{"formula": "AgCuZnSnSe4", "sg": "I-4, tetragonal", "case": "F_Se", "xc": "DD-RSH-CAM", "(1+/1-) thermodynamic transition level above the valence band edge [eV]": 0.78, "(1+/1-) thermodynamic transition level below the conduction band edge [eV]": 0.27}
{"formula": "rutile SnO2", "sg": "P42/mnm", "case": "Nb on Sn's site", "xc": "r2SCAN with HSE06 band edges", "remark": "further charges may be stable", "(1+/0) thermodynamic transition level above the valence band edge [eV]": 2.65}
{"formula": "SrGa2O4 (strontium gallium oxide)", "sg": "P21, monoclinic", "case": "La_Sr, Wyckoff position 2a (0.2, 0, 0.04)", "xc": "r2SCAN with HSE06 band edges", "(1+/0) thermodynamic transition level above the valence band edge [eV]": 4.75, "(1+/0) thermodynamic transition level below the conduction band edge [eV]": 0.06, "(0/1-) thermodynamic transition level above the valence band edge [eV]": 4.80, "(0/1-) thermodynamic transition level below the conduction band edge [eV]": 0.01}
{"formula": "SrZnAsF", "sg": "P4/nmm", "case": "interstitial H", "xc": "HSE", "(1+/1-) thermodynamic transition level above the valence band edge [eV]": 1.03, "(1+/1-) thermodynamic transition level below the conduction band edge [eV]": 0.48}
{"formula": "Bi2O2(SO4)", "sg": "C2/c, monoclinic", "case": "Sn_Bi", "xc": "HSE", "(1+/1-) thermodynamic transition level above the valence band edge [eV]": 2.24, "(1+/1-) thermodynamic transition level below the conduction band edge [eV]": 1.79}
{"formula": "InAlSb2 (indium aluminum antimonide)", "sg": "R3m, rhombohedral", "case": "V_In", "xc": "r2SCAN+rVV10 with HSE06 band edges", "remark": "further charges may be stable", "(2-/3-) thermodynamic transition level above the valence band edge [eV]": 0.62, "(2-/3-) thermodynamic transition level below the conduction band edge [eV]": 0.54}
{"formula": "MgZrN2 (magnesium zirconium nitride)", "sg": "R-3m, rhombohedral", "case": "Zr_Mg", "xc": "HSE", "(2+/1+) thermodynamic transition level above the valence band edge [eV]": 2.03, "(2+/1+) thermodynamic transition level below the conduction band edge [eV]": 0.01, "(1+/0) thermodynamic transition level above the valence band edge [eV]": 2.04, "(1+/0) thermodynamic transition level below the conduction band edge [eV]": 0.00}
{"formula": "In3AlSb4 (indium aluminum antimonide)", "sg": "P-43m, cubic", "case": "Mg_Al", "xc": "HSE", "(0/1-) thermodynamic transition level above the valence band edge [eV]": 0.02, "(0/1-) thermodynamic transition level below the conduction band edge [eV]": 0.81}
{"formula": "RbPaS3 (rubidium protactinium sulfide)", "sg": "Pm-3m, cubic", "case": "P_S", "xc": "r2SCAN+rVV10 with HSE06 band edges", "(3+/2+) thermodynamic transition level above the valence band edge [eV]": 0.07, "(3+/2+) thermodynamic transition level below the conduction band edge [eV]": 2.05, "(2+/1+) thermodynamic transition level above the valence band edge [eV]": 0.56, "(2+/1+) thermodynamic transition level below the conduction band edge [eV]": 1.57, "(1+/0) thermodynamic transition level above the valence band edge [eV]": 0.78, "(1+/0) thermodynamic transition level below the conduction band edge [eV]": 1.34}
{"formula": "Hg4BeSe5 (mercury beryllium selenide)", "sg": "I-4, tetragonal", "case": "H_i", "xc": "r2SCAN+rVV10 with HSE06 band edges", "(1+/0) thermodynamic transition level above the valence band edge [eV]": 0.62, "(1+/0) thermodynamic transition level below the conduction band edge [eV]": 0.00}
{"formula": "cubic Y2O3", "sg": "Ia-3", "case": "Ge on Y's site next to interstitial O", "xc": "PBE0", "remark": "the host may rearrange around Ge_Y–O_i(+3)", "(3+/2+) thermodynamic transition level above the valence band edge [eV]": 1.02}
{"formula": "Y3ScO6 (yttrium scandium oxide)", "sg": "R-3, rhombohedral", "case": "N_O, 18f site, fractional coordinates 0.03, 0.21, 0.4", "xc": "r2SCAN with HSE06 band edges", "(3+/2+) thermodynamic transition level above the valence band edge [eV]": 0.90, "(3+/2+) thermodynamic transition level below the conduction band edge [eV]": 5.31, "(0/1-) thermodynamic transition level above the valence band edge [eV]": 2.37, "(0/1-) thermodynamic transition level below the conduction band edge [eV]": 3.85}
{"formula": "BaS2O7", "sg": "P-1, triclinic", "case": "H_i", "xc": "HSE", "(1+/1-) thermodynamic transition level above the valence band edge [eV]": 2.97, "(1+/1-) thermodynamic transition level below the conduction band edge [eV]": 4.05}
{"formula": "LiNbO3-type ZnTiO3", "sg": "R3c, rhombohedral", "case": "Zn_i", "xc": "r2SCAN with HSE06 band edges", "remark": "further charges may be stable", "(2+/1+) thermodynamic transition level above the valence band edge [eV]": 3.76, "(2+/1+) thermodynamic transition level below the conduction band edge [eV]": 0.81}
{"formula": "MgCdTe2 (magnesium cadmium telluride)", "sg": "R3m, rhombohedral", "case": "V_Te, Wyckoff position 3a (0, 0, 0.88)", "xc": "DD-RSH-CAM", "(2+/0) thermodynamic transition level above the valence band edge [eV]": 1.47, "(2+/0) thermodynamic transition level below the conduction band edge [eV]": 1.30, "(0/1-) thermodynamic transition level above the valence band edge [eV]": 2.24, "(0/1-) thermodynamic transition level below the conduction band edge [eV]": 0.53, "(1-/2-) thermodynamic transition level above the valence band edge [eV]": 2.29, "(1-/2-) thermodynamic transition level below the conduction band edge [eV]": 0.47}
{"formula": "alpha-KHF2", "sg": "I4/mcm, tetragonal", "case": "Na_K", "xc": "HSE", "(1+/0) thermodynamic transition level above the valence band edge [eV]": 0.92, "(1+/0) thermodynamic transition level below the conduction band edge [eV]": 8.48}
{"formula": "CdInAsS", "sg": "R3m", "case": "Y on Cd's site", "xc": "HSE", "(1+/0) thermodynamic transition level above the valence band edge [eV]": 0.91, "(1+/0) thermodynamic transition level below the conduction band edge [eV]": 0.00}
{"formula": "Be2PN3", "sg": "Cmc21, orthorhombic", "case": "Be_i", "xc": "HSE", "(2+/0) thermodynamic transition level above the valence band edge [eV]": 4.15, "(2+/0) thermodynamic transition level below the conduction band edge [eV]": 2.18, "(0/1-) thermodynamic transition level above the valence band edge [eV]": 5.66, "(0/1-) thermodynamic transition level below the conduction band edge [eV]": 0.67}
{"formula": "Rb2Hg3S4 (rubidium mercury sulfide)", "sg": "Ibam, orthorhombic", "case": "V_Hg, 8g site at (0, 0.34, 0.25)", "xc": "r2SCAN+rVV10 with HSE06 band edges", "remark": "further charges may be stable", "(3+/2+) thermodynamic transition level above the valence band edge [eV]": 0.22, "(3+/2+) thermodynamic transition level below the conduction band edge [eV]": 2.51, "(2+/0) thermodynamic transition level above the valence band edge [eV]": 0.91, "(2+/0) thermodynamic transition level below the conduction band edge [eV]": 1.82, "(0/2-) thermodynamic transition level above the valence band edge [eV]": 1.45, "(0/2-) thermodynamic transition level below the conduction band edge [eV]": 1.28}
{"formula": "SrCu2O2 (strontium copper oxide)", "sg": "I41/amd, tetragonal", "case": "Cu_Sr", "xc": "HSE", "remark": "further charges may be stable", "(0/1-) thermodynamic transition level above the valence band edge [eV]": 0.23, "(0/1-) thermodynamic transition level below the conduction band edge [eV]": 2.96, "(1-/3-) thermodynamic transition level above the valence band edge [eV]": 3.07, "(1-/3-) thermodynamic transition level below the conduction band edge [eV]": 0.12}
{"formula": "ZnGeO3 ilmenite", "case": "Sb_Ge", "xc": "DD-RSH-CAM", "remark": "further charges may be stable", "(1+/0) thermodynamic transition level above the valence band edge [eV]": 5.82, "(1+/0) thermodynamic transition level below the conduction band edge [eV]": 0.02}
{"formula": "4H-SiC", "sg": "P63mc", "case": "O on C's site next to interstitial F", "xc": "r²SCAN", "remark": "at or just beyond a band edge in HSE06", "(0/1-) thermodynamic transition level above the valence band edge [eV]": 2.70}
{"formula": "orthorhombic LaInO3", "case": "Mg_In", "xc": "r2SCAN with HSE06 band edges", "(0/1-) thermodynamic transition level above the valence band edge [eV]": 0.61, "(0/1-) thermodynamic transition level below the conduction band edge [eV]": 3.70}
{"formula": "A-La2O3", "case": "V_La-Ge_La pair", "xc": "HSE", "remark": "the host may rearrange around Ge_La–v_La(0); Ge_La–v_La can rearrange into a lower defect", "(0/2-) thermodynamic transition level above the valence band edge [eV]": 1.34, "(0/2-) thermodynamic transition level below the conduction band edge [eV]": 3.96}
{"formula": "Na2BeB2O5", "sg": "C2/c", "case": "Ce on Na's site", "xc": "HSE", "remark": "further charges may be stable", "(0/2-) thermodynamic transition level above the valence band edge [eV]": 6.45, "(0/2-) thermodynamic transition level below the conduction band edge [eV]": 0.31}
{"formula": "low quartz (SiO2)", "case": "S_O-Hf_Si pair", "xc": "PBE0", "remark": "some electrons of Hf_Si–S_O(-2) may be the host's own; the host may rearrange around Hf_Si–S_O(-2)", "(0/2-) thermodynamic transition level above the valence band edge [eV]": 7.47}
{"formula": "BaCa5Te6", "sg": "C2/m", "case": "K on Ba's site", "xc": "r2SCAN+rVV10 with HSE06 band edges", "(0/1-) thermodynamic transition level above the valence band edge [eV]": 0.05, "(0/1-) thermodynamic transition level below the conduction band edge [eV]": 2.21}
{"formula": "Mg3TeO6", "sg": "R3, rhombohedral", "case": "Mg_Te", "xc": "DD-RSH-CAM", "(3-/4-) thermodynamic transition level above the valence band edge [eV]": 5.81, "(3-/4-) thermodynamic transition level below the conduction band edge [eV]": 1.22}
{"formula": "In3AlO6 (indium aluminum oxide)", "sg": "R-3, rhombohedral", "case": "Sn_In", "xc": "r2SCAN with HSE06 band edges", "remark": "further charges may be stable", "(1+/0) thermodynamic transition level above the valence band edge [eV]": 3.31, "(1+/0) thermodynamic transition level below the conduction band edge [eV]": 0.03}
{"formula": "Ca2ZrO4 (calcium zirconium oxide)", "sg": "Pbam, orthorhombic", "case": "Zr_i", "xc": "HSE", "remark": "further charges may be stable", "(2+/1+) thermodynamic transition level above the valence band edge [eV]": 4.41, "(2+/1+) thermodynamic transition level below the conduction band edge [eV]": 1.05}
{"formula": "Cu2CdGeSe3S", "sg": "Cm, monoclinic", "case": "V_Cd", "xc": "HSE", "(0/1-) thermodynamic transition level above the valence band edge [eV]": 0.04, "(0/1-) thermodynamic transition level below the conduction band edge [eV]": 0.98, "(1-/2-) thermodynamic transition level above the valence band edge [eV]": 0.17, "(1-/2-) thermodynamic transition level below the conduction band edge [eV]": 0.85}
{"formula": "In2O3", "sg": "Pbcn", "case": "O vacancy, site 4c at 0 0.96 0.25", "xc": "HSE", "remark": "further charges may be stable", "(2+/1+) thermodynamic transition level above the valence band edge [eV]": 2.42, "(2+/1+) thermodynamic transition level below the conduction band edge [eV]": 0.06, "(1+/0) thermodynamic transition level above the valence band edge [eV]": 2.46, "(1+/0) thermodynamic transition level below the conduction band edge [eV]": 0.01}